Calculated properties

Within r²SCAN+rVV10, Sc3Pd2Ag in P4/mmm is found to have a volume of the unit cell (Z = 1) of 110.5 Å³.